First-principles data

MS0 predicts that L12 CrPd<sub>3</sub> has a unit-cell volume (4 atoms) of 57.51 Å³.

GGA-PBE predicts that theta-TaN in P-6m2 has a unit-cell volume of 21.60 Å³, a number of atoms in the cell of 2 and a volume per atom of 10.80 Å³.

r²SCAN predicts that HfHg in P-3m1, no. 164 has a unit-cell volume (4 atoms) of 88.52 Å³.

vdW-DF predicts that Hg<sub>2</sub>Zn<sub>2</sub>SeTe<sub>3</sub> in P-4m2, no. 115 has a unit-cell volume of 269.1 Å³ and a number of formula units Z of 1.

HSE predicts that BiTa7O19 in P-6c2 has a unit-cell volume (54 atoms) of 670.1 Å³.

GGA-PBEsol gives InAlS<sub>3</sub> in R3c, no. 161 a unit-cell volume (hexagonal axes) of 577.5 Å³ and a number of formula units Z of 6.

r2SCAN+D4+SOC gives Ca3NAs in P63/mmc a unit-cell volume (10 atoms) of 217.7 Å³.

MACE-MPA-0 (machine-learned potential) predicts that Co<sub>4</sub>Pt<sub>5</sub> in I4/mmm, no. 139 has a unit-cell volume (Z = 2) of 249.3 Å³.

GGA-PBEsol predicts that LiCuO in Cmcm, no. 63 has a unit-cell volume of 148.2 Å³, a number of atoms in the cell of 12 and a volume per atom of 12.35 Å³.

r2SCAN+rVV10 predicts that TlLuO<sub>2</sub> in R-3m, no. 166 has a unit-cell volume (hexagonal axes, 12 atoms) of 191.9 Å³.

r2SCAN+rVV10 gives CsKS in F-43m, no. 216 a unit-cell volume (12 atoms) of 419.5 Å³.

r2SCAN+rVV10 gives Cu<sub>2</sub>HgO<sub>4</sub> in I4<sub>1</sub>/a, no. 88 a unit-cell volume of 306.0 Å³ and a number of atoms in the cell of 28.

MACE-MPA-0 (machine-learned potential) predicts that Zn<sub>2</sub>ScAl<sub>3</sub>O<sub>8</sub> in R-3m, no. 166 has a unit-cell volume (hexagonal axes, Z = 3) of 436.3 Å³.

GGA-PBEsol predicts that LiBiO<sub>3</sub> in R-3c, no. 167 has a unit-cell volume (hexagonal axes) of 360.7 Å³, a number of atoms in the cell of 30 and a volume per atom of 12.02 Å³.

r²SCAN gives CaZrTeO<sub>6</sub> in P312, no. 149 a unit-cell volume of 123.4 Å³ and a number of atoms in the cell of 9.

r2SCAN+rVV10 gives RbPt2IrSe6 in P63/mcm a unit-cell volume (Z = 2) of 573.0 Å³.